Calculated properties

C<sub>6</sub>F<sub>4</sub>Cl<sub>2</sub> [P2<sub>1</sub>/c]; rVV10; frequency of the lowest Γ-point optical mode (negative values denote imaginary frequencies): 20.39 cm^-1
Nb<sub>2</sub>Re<sub>3</sub> [C2/m]; DFT-PBEsol; frequency of the lowest Γ-point optical mode (negative values denote imaginary frequencies): 104.7 cm^-1
Ba3La [Cmmm], on the lattice of Ba3Sr; DFT-PBEsol; frequency of the lowest Γ-point optical mode (negative values denote imaginary frequencies): 13.90 cm^-1
MoNiAu<sub>2</sub> [P4mm]; PET-OMat-S (machine-learned potential); frequency of the lowest Γ-point optical mode (negative values denote imaginary frequencies): 54.48 cm^-1
delta-Pd<sub>2</sub>Al<sub>3</sub>, +1% biaxial strain in the (11-20) plane; DFT-HSE06; frequency of the lowest Γ-point optical mode (negative values denote imaginary frequencies): 141.8 cm^-1
TlK<sub>4</sub>CuO<sub>2</sub>S [P4/mmm]; DFT (LDA); frequency of the lowest Γ-point optical mode (negative values denote imaginary frequencies): -45.25 cm^-1
KInH<sub>2</sub>F<sub>4</sub> [I422]; vdW-DF2; frequency of the lowest Γ-point optical mode (negative values denote imaginary frequencies): 70.15 cm^-1
InSiS<sub>3</sub> [P-31m], -1% biaxial strain in the (0001) plane; DFT (LDA); frequency of the lowest Γ-point optical mode (negative values denote imaginary frequencies): 52.19 cm^-1
BaSrLaRuO<sub>6</sub> [R3], -1.5% uniaxial strain along [11-20]; DFT-HSE06 (remark: not the ground state); frequency of the lowest Γ-point optical mode (negative values denote imaginary frequencies): 64.74 cm^-1
PtGe2 [Pnnm], +3.6% uniaxial strain along [001]; DFT-HSE06; frequency of the lowest Γ-point optical mode (negative values denote imaginary frequencies): 75.38 cm^-1
YMoN<sub>3</sub> [Ama2], +0.75% biaxial strain in the (010) plane; DFT-r2SCAN; frequency of the lowest Γ-point optical mode (negative values denote imaginary frequencies): 72.30 cm^-1; ε<sub>∞</sub> (isotropic average): 7.554; orientationally averaged refractive index in the long-wavelength limit: 2.748
Ti<sub>3</sub>Sn [Pm-3m], +1.6% biaxial strain in the (001) plane; DFT-HSE06; frequency of the lowest Γ-point optical mode (negative values denote imaginary frequencies): 104.9 cm^-1
Sc3AlO [Pm-3m]; DFT (LDA); frequency of the lowest Γ-point optical mode (negative values denote imaginary frequencies): 234.6 cm^-1
Ag<sub>2</sub>In [Cm]; DFT-r2SCAN; frequency of the lowest Γ-point optical mode (negative values denote imaginary frequencies): 56.33 cm^-1
YZn<sub>2</sub>Ga<sub>2</sub> [I4/mmm]; DFT-PBEsol; frequency of the lowest Γ-point optical mode (negative values denote imaginary frequencies): 76.08 cm^-1; ab-plane electron-phonon resistivity at 300 K: 11.96 μΩ-cm; ρ<sub>ph</sub>(300 K) along c: 24.37 μΩ-cm; dimensionless electron–phonon coupling λ<sub>el</sub>-ph: 0.337; electron mean free path λ (300 K): 11.61 nm
Cs2AuPbF6 [Fm-3m]; DFT-r2SCAN; frequency of the lowest Γ-point optical mode (negative values denote imaginary frequencies): 52.75 cm^-1
Cu<sub>2</sub>ZnSiS<sub>2</sub>Te<sub>2</sub> [C2], -1.5% biaxial strain in the (001) plane; DFT-HSE06; frequency of the lowest Γ-point optical mode (negative values denote imaginary frequencies): 65.38 cm^-1
LaAuZnGa<sub>2</sub> [I-4m2]; PET-OMat-S (machine-learned potential); frequency of the lowest Γ-point optical mode (negative values denote imaginary frequencies): 37.11 cm^-1
Ge4C [R3m]; MACE-MPA-0 (machine-learned potential); frequency of the lowest Γ-point optical mode (negative values denote imaginary frequencies): 40.08 cm^-1
CaNiC [P4<sub>2</sub>/mmc]; SOGGA; frequency of the lowest Γ-point optical mode (negative values denote imaginary frequencies): 100.4 cm^-1
Ir<sub>2</sub>RhZn [Pmm2]; PET-OMat-S (machine-learned potential); frequency of the lowest Γ-point optical mode (negative values denote imaginary frequencies): 109.4 cm^-1
AgGaGeS4 [I-4]; DFT-PBEsol; frequency of the lowest Γ-point optical mode (negative values denote imaginary frequencies): 61.10 cm^-1; ε<sub>∞</sub> (isotropic average): 6.811; orientationally averaged refractive index in the long-wavelength limit: 2.610
CaAg<sub>4</sub>P<sub>2</sub> [Cmmm], at 10 GPa; DFT-r2SCAN; frequency of the lowest Γ-point optical mode (negative values denote imaginary frequencies): 84.38 cm^-1
BaAlSnH [P3m1]; DFT (LDA); frequency of the lowest Γ-point optical mode (negative values denote imaginary frequencies): 106.2 cm^-1